DFT results

formula	symmetry	case	theory	remark	result
C1 Ce3 I5 (010) surface	P-1	top layer I, then I and CeI	r²SCAN	-	mean tensile surface stress (τ$_{11}$ + τ$_{22}$)/2 0.0 N/m
amorphous Ti-Bi-O (cation ratio Ti:Bi = 91:9)	-	-	r²SCAN+rVV10	a learned potential made the glass	density 4.48 g/cm³
Cu2 Ga2 S1 Te3	C2	-	HSE06	without LO-TO splitting	highest Γ-point phonon frequency 311 cm^-1
Ca5 O6 Sr1	C2/m	valence-band holes	HSE06+SOC	-	S at carrier concentration 1e+18 cm⁻³ and T = 900 K 816 μV K⁻¹; S at carrier concentration 1e+19 cm⁻³ and T = 900 K 617 μV K⁻¹; S at carrier concentration 1e+20 cm⁻³ and T = 900 K 420 μV K⁻¹; S at carrier concentration 1e+21 cm⁻³ and T = 900 K 230 μV K⁻¹
Ho1 Pd2 Si2	I4/mmm	-	r²SCAN	-	ΔE$_f$ -1.0 eV per atom
As2 Ba1 Ga2	P2$_1$/c	Te-for-As substitution, 4e site (0.24, 0.68, 0.05)	r²SCAN+rVV10 with HSE06 band edges	further charges may be stable	ε(-/+) − E$_v$ 1.51 eV; E$_c$ − ε(-/+) 0.22 eV
La2NiGa10	I4/mmm	-	r²SCAN	-	400–700 nm absorption cross section per volume of a sphere in water in the small-particle limit 11 μm²/μm³; 700–1350 nm absorption cross section per volume of a sphere in water in the small-particle limit 3.9 μm²/μm³
Se6 U1 Zr2	P-31m	-	r²SCAN+rVV10	-	net magnetization 0.0 μB/atom
Tl3Sc2PuSe6	C2/m	-	r²SCAN+rVV10	-	shortest Sc–Se distance 2.73 Å; shortest Pu–Se distance 2.88 Å; shortest Tl–Se distance 3.20 Å
α-Al2O3	R-3c	C on Al's site next to Ti on Al's site	r²SCAN	C_Al–Ti_Al(-3) has rearranged away from the named sites; the host may rearrange around C_Al(-3)	complex binding energy (C$_{\mathrm{Al}}^{3-}$ + Ti$_{\mathrm{Al}}^{0}$ -> (C$_{\mathrm{Al}}$-Ti$_{\mathrm{Al}}$)$^{3-}$, > 0 is attractive) 1.75 eV
Y3PdAuAgIn3	P3	neutral Y-on-In antisite, 27-atom cell, from the pure elements	r²SCAN+D3(BJ)-ATM+SOC	doubtful: it includes the strain energy of another functional's geometry	formation energy E$_f$ 0.9 eV
tetragonal MnFeAs (100) surface	-	top layer a half layer of MnFeAs, then MnFeAs	r²SCAN	-	mean tensile surface stress (τ$_{11}$ + τ$_{22}$)/2 0.0 N/m
Bi1 Ti1 Zr1	P4/nmm	-	r²SCAN	doubtful: the cell is unstable against strain in DFT	stiffness matrix element C11 86.24 GPa; stiffness matrix element C12 91.35 GPa; stiffness matrix element C13 69.10 GPa; stiffness matrix element C33 207.2 GPa; stiffness matrix element C44 -65.17 GPa
At1 Cl2 Y1	C2/m	-	r²SCAN+rVV10	-	electron band mass 0.95 m_0
Ag1 Pt5	P4/mmm	with the lattice vectors of AgAl$_5$	r²SCAN	-	mean density of states in a window of roughly ±0.2 eV centred on E$_F$ 1.336 states/eV per atom; intraband plasma frequency ω$_p$ (isotropic average) 5.426 eV; in-plane Drude plasma frequency 5.984 eV; ω$_p$ ∥ c 4.090 eV; direction-averaged ρλ 7.839 10⁻¹⁶ Ω m²; resistivity–mean free path product in the basal plane 6.163 10⁻¹⁶ Ω m²
Ti1 Zr5	C2/m	-	HSE06	-	mean density of states in a window of roughly ±0.2 eV centred on E$_F$ 1.222 states/eV per atom